Computed values

| compound | symmetry | functional | strongest infrared line [cm-1] | strongest infrared line's intensity [km/mol] | total infrared intensity [km/mol] | highest polar longitudinal frequency [cm-1] |
|---|---|---|---|---|---|---|
| HgCd2O3 | R-3m | DFT (r2SCAN) | 296 | 862 | 3074 | 714 |
| SbSe₂ | No. 12 | r²SCAN+rVV10 and r²SCAN | 41 | 696 | 1082 | 236 |